Simulation summary

With PET-OMat-S (machine-learned potential), we obtain for Ta4Ir [I4/m] a volume of the unit cell of 173.6 Å³, a number of formula units Z of 2 and a volume per atom of 17.36 Å³.

Calculations on NbWMo2 [Cmm2] with DFT (r2SCAN) yield a volume of the unit cell of 129.7 Å³ and a number of atoms in the cell of 8.

Calculations on CsCdP [P-6m2] with PBEsol+D3(BJ) yield a volume of the unit cell of 89.79 Å³, a number of atoms in the cell of 3 and a volume per atom of 29.93 Å³.

Calculations on GaAl3Sb4 [P-43m] with r2SCAN+D4 yield a volume of the unit cell of 232.0 Å³, a number of atoms in the cell of 8 and a volume per atom of 29.00 Å³.

With r2SCAN+U, we obtain for Ni7Mn23O40 [P-1] a volume of the unit cell (Z = 1) of 756.0 Å³ and a volume per atom of 10.80 Å³.

With DFT (LDA), we obtain for Ag2Se [I4/mmm] a volume of the unit cell (Z = 2) of 120.1 Å³ and a volume per atom of 20.02 Å³.

With PET-OMat-S (machine-learned potential), we obtain for Na5LiS6 [Amm2] a volume of the unit cell of 527.6 Å³ and a number of formula units Z of 2.

With hybrid DFT (HSE06), we obtain for Na4Li11Nb5O20 [P2/c] a volume of the unit cell of 796.8 Å³, a number of formula units Z of 2 and a volume per atom of 9.960 Å³.

Calculations on Rb2FeTiO4 [C2] with r2SCAN+U yield a volume of the unit cell (Z = 2) of 411.2 Å³ and a volume per atom of 25.70 Å³.

Calculations on Li2HAsS4 [P1] with DFT (r2SCAN) yield a volume of the unit cell of 157.9 Å³ and a number of formula units Z of 1.

With r2SCAN+D4, we obtain for B2S2O9 [C2] a volume of the unit cell of 275.6 Å³ and a number of atoms in the cell of 26.

Calculations on BaAu2Cd5 [Immm] with DFT (r2SCAN) yield a volume of the unit cell of 394.4 Å³ and a number of formula units Z of 2.

With r2SCAN+rVV10, we obtain for Y5Ag2Sb [I4/mcm] a volume of the unit cell (Z = 4) of 849.0 Å³.

With DFT (r2SCAN), we obtain for KGeIO6 [P312] a volume of the unit cell (9 atoms) of 132.4 Å³.

With PET-OMat-S (machine-learned potential), we obtain for Ga2AlSb3 [Cm] a volume of the unit cell (24 atoms) of 722.3 Å³.

With DFT (r2SCAN), we obtain for Ga3BN2P2 [P3m1] a volume of the unit cell (Z = 1) of 108.9 Å³.

With DFT (r2SCAN), we obtain for SrAg2BiF8 [P-1] a volume of the unit cell of 181.2 Å³ and a number of atoms in the cell of 12.

Calculations on K4CrCl6 [P4/mnc] with r2SCAN+U+rVV10 yield a volume of the unit cell (Z = 2) of 583.7 Å³.

With PET-OMAD-S (machine-learned potential), we obtain for LuMg3 [Pm-3m] a volume of the unit cell (Z = 1) of 95.26 Å³.

Calculations on La3RhPdPtSn3 [P-6] with DFT (r2SCAN) yield a volume of the unit cell of 213.0 Å³, a number of formula units Z of 1 and a volume per atom of 23.67 Å³.

With DFT-PBEsol, we obtain for BaSrAg2Sn12 [I4/mmm] a volume of the unit cell of 934.6 Å³, a number of formula units Z of 2 and a volume per atom of 29.21 Å³.

With SevenNet-0 (machine-learned potential), we obtain for beta-CrPO4 [Cmcm] (remark: not the ground state) a volume of the unit cell (Z = 4) of 260.0 Å³.

With DFT (r2SCAN), we obtain for Ba6RhAu2In [R3] a volume of the unit cell (hexagonal axes, 30 atoms) of 1279 Å³ and a volume per atom of 42.63 Å³.

Calculations on RuNbO4 [I41md] with SevenNet-l3i5 (machine-learned potential) yield a volume of the unit cell of 279.3 Å³, a number of formula units Z of 4 and a volume per atom of 11.64 Å³.